Computed values

Lu3NbO7 (space group P1) by r2SCAN meta-GGA -> volume of the conventional unit cell (22 atoms) 274.6 Å³
Si₇Ge₃Sn₄ (space group No. 44) by r2SCAN meta-GGA -> unit cell volume (28 atoms) 685.4 Å³, volume per atom 24.48 Å³
wolframite-type scandium niobate by r2SCAN meta-GGA -> volume of the unit cell 139.6 Å³, number of atoms in the cell 12, volume per atom 11.64 Å³
YInGaN₃ (space group No. 4) by r2SCAN meta-GGA -> unit-cell volume 176.2 Å³, number of atoms in the cell 12
Sr₂LiAgTe₂F₂ (space group No. 115) by r2SCAN meta-GGA -> unit-cell volume (8 atoms) 179.7 Å³
cristobalite-type BPO4 (space group I-4) by PET-OMat-S (machine-learned potential) -> cell volume 132.0 Å³, number of formula units Z 2
cubic perovskite strontium germanate by AM05 -> conventional cell volume (Z = 1) 55.10 Å³, volume per atom 11.02 Å³
K2LiTaO4 (space group I-4) by r2SCAN meta-GGA -> cell volume V 260.5 Å³, number of atoms in the cell 16, volume per atom 16.28 Å³